Calculated properties

Task: estimate the r2SCAN+U result for Ba2TaVO6 in I4/mmm, No. 139.
Answer: basal-plane hole effective mass 7.4 m₀ and hole effective mass along the c axis 7.7 m₀